DFT results

When EuSc4S5 (R-3m) is calculated with r2SCAN, the cell volume (hexagonal axes) is 566.7 Å³ and the number of formula units Z is 3. We ran PW91 on half-Heusler ZrNiSn (F-43m) and found that its cell volume (12 atoms) is 231.4 Å³. We ran PBE on Lu2Mn5Ga9 (I4/mmm) and found that its cell volume is 508.2 Å³ and its number of formula units Z is 2. When TaIrAuNi (I-4m2) is calculated with MACE-MPA-0 (machine-learned potential), the cell volume (Z = 2) is 119.7 Å³.